{"compound": "LaTi2Al20", "space_group": "Fd-3m, cubic", "method": "DFT-PBEsol", "net magnetic moment per formula unit [μB]": 0.00}
{"compound": "Na6O(SO4)S", "space_group": "F-43m", "method": "DFT (r2SCAN)", "total magnetic moment [μB per formula unit]": 0.00}
{"compound": "LaMg3Sb3", "space_group": "R-3", "method": "r2SCAN+rVV10", "net moment per formula unit [μB]": 0.00}
{"compound": "ScZrON", "space_group": "P4/mmm, tetragonal", "method": "DFT (r2SCAN)", "total spin moment per formula unit [μB]": 0.00}
{"compound": "BaN4", "space_group": "Pmmn, orthorhombic", "method": "DFT (r2SCAN)", "magnetic moment [μB per formula unit]": 0.00}
{"compound": "NiAs-type chromium(II) telluride", "space_group": "P6_3/mmc, hexagonal", "method": "BLYP", "magnetic moment per formula unit [μB]": 3.99}
{"compound": "alpha-La2W2O9", "method": "hybrid DFT (HSE06)", "net magnetic moment [μB per formula unit]": 0.00}
{"compound": "FeB-type manganese monoboride", "space_group": "Pnma, orthorhombic", "method": "TM", "total magnetic moment [μB per formula unit]": 1.89}
{"compound": "L12 CoPt3", "method": "DFT (r2SCAN)", "net magnetic moment [μB per formula unit]": 3.11}
{"compound": "Ba15CuHf16O48", "space_group": "I4mm, tetragonal", "method": "DFT-PBEsol", "remark": "the magnetic order is undecided", "net magnetic moment [μB per formula unit]": 1.00}
{"compound": "FeAl2Cd4", "space_group": "C2/m, monoclinic", "method": "mBEEF", "remark": "another spin order may be lower", "net magnetic moment per formula unit [μB]": 1.82}
{"compound": "spinel cadmium selenochromite", "method": "PBE+U", "total magnetic moment [μB per formula unit]": 6.00}